Computed values

cubic ScIrCoIn (F-43m, no. 216), Hf substitutional on Sc, substituted fraction x = 1/8; r²SCAN (remark: doubtful); spin polarisation near the Fermi level: -8.28 %; net spin moment of the cell: 4.617 μB; largest spin moment on one atom: 1.184 μB